{"compound": "SrFe3(P2O7)2", "space_group": "P21/c", "system": "at 600 K", "method": "r²SCAN+U", "lattice thermal conductivity κL [W/m-K]": 1.8, "monoisotopic lattice thermal conductivity [W/m-K]": 1.8, "phonon thermal conductivity κph in grains of size 100 nm [W/m-K]": 1.6, "lattice thermal diffusivity αL [mm²/s]": 0.59, "ρc_v [MJ/(m³ K)]": 3.03, "heat-capacity-weighted anharmonic phonon linewidth as a percentage of frequency": 4.0}
{"compound": "AgCu2TaS4", "space_group": "P-42m", "system": "T = 600 K", "method": "r2SCAN", "lattice thermal conductivity κL [W/m-K]": 1.5, "monoisotopic lattice thermal conductivity [W/m-K]": 1.5, "phonon thermal conductivity κph in grains of size 100 nm [W/m-K]": 0.96, "lattice thermal diffusivity αL [mm²/s]": 0.83, "ρc_v [MJ/(m³ K)]": 1.76, "heat-capacity-weighted anharmonic phonon linewidth as a percentage of frequency": 7.3}
{"compound": "ZnMnTeO6", "space_group": "P-31c", "system": "at 600 K", "method": "r²SCAN+U", "lattice thermal conductivity κL [W/m-K]": 4.0, "monoisotopic lattice thermal conductivity [W/m-K]": 4.0, "phonon thermal conductivity κph in grains of size 100 nm [W/m-K]": 3.2, "lattice thermal diffusivity αL [mm²/s]": 1.1, "ρc_v [MJ/(m³ K)]": 3.52, "heat-capacity-weighted anharmonic phonon linewidth as a percentage of frequency": 3.1}
{"compound": "Ti2Rh", "space_group": "I4/mmm", "system": "T = 600 K", "method": "r2SCAN", "remark": "metallic, and in good metals electrons carry most of the heat; by r2SCAN, their part is 75 W/(m K) at 300 K; the lattice part leaves out scattering by electrons, so may be too high", "lattice thermal conductivity κL [W/m-K]": 14, "monoisotopic lattice thermal conductivity [W/m-K]": 15, "phonon thermal conductivity κph in grains of size 100 nm [W/m-K]": 11, "lattice thermal diffusivity αL [mm²/s]": 5.2, "ρc_v [MJ/(m³ K)]": 2.66, "heat-capacity-weighted anharmonic phonon linewidth as a percentage of frequency": 0.66}